Simulation summary

compound	space group	case	method	remark	result
monoclinic Cs₄ZnO₃	P2₁/c	-	r2SCAN+rVV10	-	enthalpy of formation -1.4 eV/atom
trigonal AuSbTe	P3m1	-	r2SCAN+rVV10	-	mean atoms-in-molecules (AIM) charge on Au -0.48 e; mean atoms-in-molecules (AIM) charge on Sb 0.55 e; mean atoms-in-molecules (AIM) charge on Te -0.07 e
2H-AlN	-	(Be_{Al}–Ti_{Al}) defect complex	PBE0	-	donor level (+1/0) above Ev 0.80 eV; acceptor level (0/−1) above Ev 4.44 eV; double acceptor level (−1/−2) above Ev 5.94 eV
hexagonal Hf₄GaC₃	P6₃/mmc	-	r²SCAN	-	mean atoms-in-molecules (AIM) charge on Hf 1.89 e; mean atoms-in-molecules (AIM) charge on Ga -1.11 e; mean atoms-in-molecules (AIM) charge on C -2.15 e
tetragonal BaRh₂B₂ (101)	I4/mmm	11.0 Å thick	HSE06	-	E_vac − EF 3.7 eV
Pd2PTe2	P63/mmc	-	r2SCAN+rVV10	-	electric field gradient (EFG) Vzz at phosphorus nuclei 3.40 ×10²¹ V/m²; asymmetry parameter η of the P EFG tensor 0.00; electric field gradient (EFG) Vzz at tellurium nuclei 9.29 ×10²¹ V/m²; asymmetry parameter η of the Te EFG tensor 0.00
hexagonal Hf₂MnCo₃	P6₃/mmc	-	r2SCAN with spin–orbit coupling	-	m_orb(Co) for M ∥ c 0.102 Bohr magnetons; cobalt orbital moment m_orb for S ∥ a 0.089 Bohr magnetons
rhombohedral GeSb₂Te₄	R-3m	+4.5% isotropic strain within the (0001) plane	PBEsol	-	average DOS within approximately ±0.2 eV of the Fermi level 0.488 states/eV per atom; average in-plane stress (tensile positive) 1.534 GPa
orthorhombic Sc₂Te₃	Fddd	Liᵢ, optimal growth conditions for forming the defect	r2SCAN+rVV10 with HSE06 band edges	-	formation energy (charge +1, Fermi level at VBM) -0.45 eV; formation energy (charge 0, Fermi level at VBM) 0.14 eV
monoclinic SrCuSbTe₃	P2₁/m	hole-type charge carriers	HSE06 with spin–orbit coupling	-	(S²σ/τ)_max at T = 300 K 12 ×10¹⁰ W/(m K² s); (S²σ/τ)_max at T = 600 K 17 ×10¹⁰ W/(m K² s); (S²σ/τ)_max at T = 900 K 20 ×10¹⁰ W/(m K² s)
orthorhombic SrGeSe₂	Pmc2₁	-	r2SCAN with spin–orbit coupling	The undoped crystal's own electrons and holes change the coefficient by 10 μV/K or more up to 10¹⁸ per cm³ at 900 K, and the second set's often at heavier doping and lower temperature too. Those values hang on the gap, and on giving electrons and holes the same relaxation time. r2SCAN usually makes a gap too narrow. HSE06 gives these bands a gap of 1.07 eV	intrinsic Seebeck coefficient at 600 K -216 μV K⁻¹; intrinsic Seebeck coefficient at 900 K -195 μV K⁻¹
monoclinic Cu₃Ga₂P₄	Pm	-	r2SCAN+rVV10	-	enthalpy of formation -0.1 eV/atom
dhcp La (0001)	-	terminated by La over La	r²SCAN	-	mean E_surf 0.74 J/m2; half the trace of the mean surface stress tensor (tensile positive) 0.6 N/m
rhombohedral U₄PS₃	R-3m	-	r²SCAN	-	absolute local spin moment on U including SOC 1.98 Bohr magnetons; total spin magnetization with SOC 9.25 μB per formula unit
orthorhombic C₈H₈HgN₄S₂	Fdd2	-	r2SCAN+rVV10	-	elastic constant C11 19.2 GPa; elastic constant C12 17.1 GPa; elastic constant C13 7.6 GPa; elastic constant C22 25.9 GPa; elastic constant C23 6.2 GPa; elastic constant C33 34.8 GPa
orthorhombic ZrMoMn	Cmcm	-	r²SCAN	-	enthalpy of formation -0.1 eV/atom